{"formula": "elemental nitrogen (N)", "sg": "R-3c", "xc": "HSE06+D3", "remark": "doubtful: two programs disagree under rev-vdW-DF2", "c-axis lattice parameter [Å]": 13.02}
{"formula": "Sr2IrCd", "sg": "Cm", "case": "+2.25% biaxial strain in the (001) plane, other dimensions held", "xc": "r2SCAN meta-GGA", "remark": "without LO-TO splitting", "highest Γ-point phonon frequency [cm⁻¹]": 158}
{"formula": "BaZn4Ge3", "sg": "P4/mmm", "xc": "r2SCAN meta-GGA", "average interband contribution to Im(ε) in the 800–2500 nm range": 29}
{"formula": "CaFe2Al10", "sg": "Cmcm", "xc": "r2SCAN meta-GGA", "formation enthalpy [eV/atom]": -0.23}
{"formula": "ThAu2Al2", "sg": "P4/nmm", "xc": "r2SCAN meta-GGA", "bare intraband plasma frequency ħω_p [eV]": 4.58, "lowest bare plasma energy over all polarisations [eV]": 3.42, "lowest-energy plasmon [eV]": 13.41, "solar-weighted absorptance of an optically thick sample [%]": 43, "luminous transmittance T_lum for a 10 nm thin film [%]": 22, "width of the energy range where the principal components of Re ε differ in sign [eV]": 0.00}
{"formula": "monoclinic hafnium molybdate", "sg": "C2/c", "case": "valence-band holes", "xc": "HSE06 + SOC", "S (900 K, doping 1e+18 cm⁻³) [μV K⁻¹]": 845, "S (900 K, doping 1e+19 cm⁻³) [μV K⁻¹]": 647, "S (900 K, doping 1e+20 cm⁻³) [μV K⁻¹]": 448, "S (900 K, doping 1e+21 cm⁻³) [μV K⁻¹]": 251}
{"formula": "HfAl2Si", "sg": "I4/mmm", "xc": "G₀W₀@r2SCAN", "hot-electron lifetime at 2 eV (G0W0) [fs]": 11.0, "single-shot GW inelastic MFP of excited electrons at 2 eV [nm]": 6.9, "single-shot GW inelastic MFP of excited electrons at 5 eV [nm]": 1.6, "hot-hole lifetime at 2 eV (G0W0) [fs]": 12.4, "hole λ_inel (2 eV, G₀W₀) [nm]": 8.0}
{"formula": "CaThF6", "sg": "P321", "xc": "r2SCAN+U", "cell volume per atom [A^3/atom]": 13.0}
{"formula": "RbLiZnTe2", "sg": "I-4m2", "xc": "r2SCAN+rVV10", "hull distance [meV atom⁻¹]": 0.0, "cohesion energy [eV/atom]": 2.84, "crystal density [g/cm3]": 4.71, "formation energy per atom including spin-orbit coupling [eV/atom]": -1.008}
{"formula": "Cd2As3I", "sg": "C2/c", "case": "valence-band holes", "xc": "r2SCAN + SOC", "remark": "The undoped crystal's own electrons and holes change the coefficient by 10 μV/K or more up to 10¹⁸ per cm³ at 900 K, and the second set's often at heavier doping and lower temperature too. Those values hang on the gap, and on giving electrons and holes the same relaxation time. r2SCAN usually makes a gap too narrow. HSE06 gives these bands a gap of 1.44 eV", "maximum power factor per unit relaxation time (PF/τ) at 300 K [×10¹⁰ W/(m K² s)]": 14, "maximum power factor per unit relaxation time (PF/τ) at 600 K [×10¹⁰ W/(m K² s)]": 32, "maximum power factor per unit relaxation time (PF/τ) at 900 K [×10¹⁰ W/(m K² s)]": 41}
{"formula": "ordered Mg0.5Cd0.5Se", "sg": "P-4m2", "case": "Al incorporated on the Mg sublattice, in the growth that favours it most", "xc": "r2SCAN+rVV10 with HSE06 band edges", "remark": "further charges may be stable", "formation energy for E_F in the middle of the band gap [eV]": -0.48}
{"formula": "Sn2(SO4)3", "sg": "R-3", "xc": "r2SCAN shifted to the HSE06 gap", "refractive index extrapolated to infinite wavelength": 1.67, "electronic contribution to the dielectric constant": 2.80, "real refractive index (589 nm)": 1.70, "Δn(λ → ∞)": 0.009, "birefringence at a wavelength of 589 nm": 0.009, "Abbe coefficient": 40}
{"formula": "SrEu4Mg", "sg": "P4/mmm", "xc": "r2SCAN meta-GGA", "bulk modulus [GPa]": 16}
{"formula": "Ag2RhIn", "sg": "P4/mmm", "xc": "r2SCAN meta-GGA", "unscreened plasma frequency [eV]": 4.55, "root mean square (RMS) electron velocity on the Fermi surface [×10⁵ m/s]": 7.86, "product of electrical resistivity ρ and carrier mean free path λ [×10⁻¹⁶ Ω m²]": 19.8, "lowest plasma frequency ω_p [eV]": 3.43, "Drude plasma energy (maximum over directions) [eV]": 5.02, "resistivity–mean free path product along the best axis [×10⁻¹⁶ Ω m²]": 17.1}
{"formula": "Mn2(SO4)3", "sg": "C2/c", "xc": "r2SCAN+U shifted to the HSE06 gap", "lowest photon energy with direct absorption coefficient α_dir ≥ 1 μm⁻¹ [eV]": 2.98, "computed absorption onset relative to the band gap [eV]": 0.15, "lowest photon energy with direct absorption coefficient α_dir ≥ 10 μm⁻¹ [eV]": 3.19, "α_dir(589 nm) [per μm]": 0.00, "ideal solar cell efficiency η (thickness L = 0.5 μm, direct absorption) [%]": 4.8}
{"formula": "strontium selenogallate (SrGa2Se4)", "sg": "Cccm", "xc": "r2SCAN+rVV10", "average linear thermal expansion coefficient at 100 K [10⁻⁶/K]": 10.7, "average linear thermal expansion coefficient at 200 K [10⁻⁶/K]": 13.0, "average linear thermal expansion coefficient at 300 K [10⁻⁶/K]": 13.6, "average linear thermal expansion coefficient at 400 K [10⁻⁶/K]": 13.8, "average linear thermal expansion coefficient at 500 K [10⁻⁶/K]": 13.9, "average linear thermal expansion coefficient at 700 K [10⁻⁶/K]": 14.0}